DFT results

crystal; space group; method; CB to CB+1 separation ΔE at the CBM k-point [eV]; smallest separation ΔE_min to the next band for near-edge hole states [eV]; m_h* along the lightest direction [m_e]; splitting between the spin-up and spin-down valence band maxima [eV]; energy separation to the next band at the valence band maximum [eV]
MgZn4O5; P3m1; r²SCAN+rVV10; 0.72; 0.00; 1.45; 0.00; 0.00